Simulation summary

At the DFT-r2SCAN level, tetragonal MgGeS2 (space group P4/mmm) shows a C44 of 40.64 GPa, a polycrystalline Poisson's ratio ν (Hill average) of 0.215, a polycrystalline P-wave velocity of 6.304 km/s, a v_t (polycrystal) of 3.798 km/s and a θ_D^el of 472.1 K.